Calculated properties

Calculations on orthorhombic La3Au2Zn3 (Cmcm, #63) with r²SCAN yield a V/N of 24.4 Å³ per atom.
Calculations on Fm-3m Pt(100) on Fm-3m LaSe(100) with r2SCAN+rVV10 yield an ideal work of separation (W_sep) of 3.20 J/m², a shortest distance across the interface of 2.74 angstrom and a ΔΦ (Pt relative to LaSe) of 3.61 eV.